HSE06 hybrid DFT run on YMoO3 (space group R3c, rhombohedral) finished: mean AM spin splitting at the HSE06 level = 0.025 eV